compound & symmetry & case & functional & remark & result & measured \\
\hline
copper aluminum chloride CuAlCl₄ & P4̄2c & anion: Cl & r2SCAN+rVV10 & - & hydrolysis reaction energy ΔE for HCl generation -0.49 eV per H₂O & - \\
titanium nitride TiN & - & under an applied pressure of 4.5 GPa & DFT-PBEsol & - & EPC constant λ 0.650; mean free path of electrons at 300 K 4.634 nm & - \\
calcium cobalt manganese oxide Ca₂CoMnO₆ & R3̄ & - & r2SCAN+U & - & mean atomic volume 10.2 A^3/atom & - \\
intermetallic MoPt & Pmma & biaxially strained by +0.75% in the (010) plane & DFT-PBEsol & - & longest Pt bond length in the first coordination shell 2.822 Å; perpendicular strain ε⊥ along the (010) normal -0.419 % & - \\
Tl3InMo2O8 & P1 & - & r2SCAN+rVV10 & - & calculated density 6.68 g/cm3; cohesion energy 4.83 eV/atom & - \\
TaAlRu2 & P4/mmm & - & MACE-MPA-0 (machine-learned potential) & - & min. optical phonon freq. at Γ (imag. as negative) 136.3 cm⁻¹ & - \\
intermetallic Ir₃Pt & Pm3̄m & - & DFT-PBEsol & - & ΔEf 0.09 eV/atom & - \\
cubic CdF₂ & - & under an applied pressure of 12 GPa & DFT-PBEsol & - & CBM effective mass 0.38 m_0 & CdF2 (Fm-3m) at ambient pressure: electron mass 0.4 m_e \\
C16 Zr₂Ni & I4/mcm & - & DFT-PBE & - & bulk modulus K 120 GPa & bulk modulus 119 GPa (CuAl2 (C16) type, extrapolated to 0 K) \\
zinc blende Sn₀.₅Ge₀.₅ & - & - & r2SCAN+rVV10 & - & mean atomic volume 28.4 A^3/atom & - \\
wurtzite-derived BeSiN₂ & - & - & r2SCAN+rVV10 & - & calculated density 3.25 g/cm3; formation energy ΔEcp relative to the most competing phases -150 meV per atom; cohesion energy 6.03 eV/atom & density 3.24 g/cm³ (298 K, X-ray) \\
cesium gallium telluride CsGaTe₂ & C2 & - & DFT-PBE & - & calculated density 4.57 g/cm3; formation energy ΔEcp relative to the most competing phases 47 meV per atom; cohesion energy 2.75 eV/atom & - \\
TaIr3Ge4 & Pm & no spin & DFT-r2SCAN & - & calculated density 13.47 g/cm3; cohesion energy 5.88 eV/atom; D(EF) 0.492 per eV per atom & - \\
ordered Si₀.₅Ge₀.₅ & R3̄m & - & DFT-PBEsol & - & Voigt–Reuss–Hill shear modulus 56.38 GPa; E_VRH 137.4 GPa; c11 164.6 GPa; c12 44.73 GPa; c13 35.23 GPa & - \\
ordered Sc₀.₅In₀.₅N & R3̄m & - & DFT-PBE & doubtful & hole conductivity effective mass (directional harmonic mean) 0.426 m_0 & - \\
barium zinc molybdenum oxide Ba₂ZnMoO₆ & Fm3̄m & - & DFT-r2SCAN & - & bulk modulus K 141 GPa & - \\